Simulation summary

hybrid DFT (HSE06) run on Cs4Au2AsP (Amm2), -0.8% axial strain in the [100] direction finished: maximum first-shell bond length around arsenic = 2.512 Å